{"compound": "monoclinic Na2PuSn3Se6", "space_group": "#12", "method": "r2SCAN+rVV10", "volume of the conventional unit cell [Å³]": 633.4, "number of formula units Z": 2, "volume per atom [Å³]": 26.39}
{"compound": "LiHCl2", "space_group": "P-421m", "method": "optB86b-vdW", "cell volume (8 atoms) [Å³]": 144.9}
{"compound": "monoclinic Co3Ni3Sn4TeS3", "space_group": "#8", "method": "PET-OMAD-S (machine-learned potential)", "unit cell volume [Å³]": 448.8, "number of atoms in the cell": 28}
{"compound": "Al3GaO6", "space_group": "R3", "method": "DFT (LDA)", "unit cell volume (hexagonal axes, 30 atoms) [Å³]": 261.7}
{"compound": "hexagonal KTi12Sn2Bi4Sb8", "space_group": "#191", "method": "r2SCAN+rVV10", "conventional cell volume (Z = 1) [Å³]": 650.7, "volume per atom [Å³]": 24.10}
{"compound": "HfVO4", "space_group": "P2/c", "method": "DFT-r2SCAN", "cell volume V (12 atoms) [Å³]": 123.1}
{"compound": "full-Heusler Ru2TiSn", "method": "revPBE+D3", "unit cell volume (Z = 4) [Å³]": 238.1, "volume per atom [Å³]": 14.88}
{"compound": "rock-salt ZrN", "space_group": "Fm-3m", "method": "r2SCAN+D3(BJ)-ATM", "cell volume [Å³]": 95.84, "number of atoms in the cell": 8}
{"compound": "B11 TiCu", "method": "SevenNet-0 (machine-learned potential)", "volume of the unit cell [Å³]": 57.53, "number of formula units Z": 2}
{"compound": "orthorhombic PtSi", "space_group": "Pnma", "method": "HISS", "conventional cell volume (8 atoms) [Å³]": 118.0, "volume per atom [Å³]": 14.75}
{"compound": "trigonal AuCu2", "space_group": "#164", "method": "DFT (LDA)", "cell volume (Z = 1) [Å³]": 39.44, "volume per atom [Å³]": 13.15}
{"compound": "wurtzite GaN", "method": "vdW-DF-cx", "unit cell volume [Å³]": 46.63, "number of atoms in the cell": 4, "volume per atom [Å³]": 11.66}
{"compound": "Heusler Ni2VSn", "space_group": "Fm-3m", "method": "optB86b-vdW", "unit cell volume [Å³]": 216.8, "number of atoms in the cell": 16}
{"compound": "BaSrSn2Se6", "space_group": "Imm2", "method": "AM05", "conventional cell volume [Å³]": 588.6, "number of formula units Z": 2}
{"compound": "trigonal ordered InP0.5As0.375Sb0.125", "space_group": "#156", "method": "HISS+SOC", "cell volume [Å³]": 435.0, "number of atoms in the cell": 16}
{"compound": "NiCoAs2S2", "space_group": "P21", "method": "DFT-r2SCAN", "conventional cell volume [Å³]": 178.7, "number of formula units Z": 2, "volume per atom [Å³]": 14.89}
{"compound": "orthorhombic MgCuP", "space_group": "#62", "method": "DFT-PBEsol", "unit cell volume (12 atoms) [Å³]": 173.4}
{"compound": "zinc-blende MgSe", "space_group": "F-43m", "method": "DFT (LDA)", "unit cell volume (Z = 4) [Å³]": 207.3}
{"compound": "trigonal BeCd2S3", "space_group": "#164", "method": "DFT-r2SCAN", "unit cell volume (Z = 1) [Å³]": 105.7}
{"compound": "trigonal LaFeO3", "space_group": "#156", "method": "PET-OMat-S (machine-learned potential)", "unit cell volume (Z = 1) [Å³]": 70.78}
{"compound": "monoclinic LiLaNpO5", "space_group": "#15", "method": "DFT-r2SCAN", "volume of the conventional unit cell [Å³]": 469.1, "number of formula units Z": 4, "volume per atom [Å³]": 14.66}
{"compound": "orthorhombic TiPdIn", "space_group": "#63", "method": "r2SCAN+D3(BJ)-ATM", "cell volume (12 atoms) [Å³]": 205.9, "volume per atom [Å³]": 17.16}
{"compound": "monoclinic Y2Mo2Ge2C", "space_group": "#12", "method": "DFT-r2SCAN", "unit cell volume (Z = 2) [Å³]": 253.1}
{"compound": "monoclinic Ti6CN3", "space_group": "#11", "method": "DFT-r2SCAN", "cell volume (20 atoms) [Å³]": 222.8}
{"compound": "SnSi3O8", "space_group": "P-4m2", "method": "rigid-ion Morse (force field)", "volume of the unit cell (12 atoms) [Å³]": 235.2, "volume per atom [Å³]": 19.60}
{"compound": "SnGe4S2Te3", "space_group": "Cm", "method": "DFT-PBEsol", "unit cell volume (20 atoms) [Å³]": 487.1, "volume per atom [Å³]": 24.36}
{"compound": "tetragonal ordered W0.5Mo0.5Ni", "space_group": "#123", "method": "DFT-PBEsol", "unit cell volume (4 atoms) [Å³]": 51.48}
{"compound": "tetragonal CaMg2Pt2", "space_group": "#139", "method": "PET-OMat-S (machine-learned potential)", "cell volume V (Z = 2) [Å³]": 209.6}
{"compound": "TlGaAl2As4", "space_group": "I-4", "method": "r2SCAN+rVV10", "unit-cell volume [Å³]": 387.7, "number of formula units Z": 2}
{"compound": "Zn2SiF8", "space_group": "C2/m", "method": "PET-MAD-S 1.6 (machine-learned potential)", "unit cell volume [Å³]": 236.9, "number of atoms in the cell": 22}
{"compound": "ZrTiV3Co", "space_group": "R3m", "method": "HSE03", "volume of the conventional unit cell (hexagonal axes, Z = 3) [Å³]": 265.5}
{"compound": "hcp Sc", "space_group": "#194", "method": "DFT-PBEsol", "unit cell volume (2 atoms) [Å³]": 47.32, "volume per atom [Å³]": 23.66}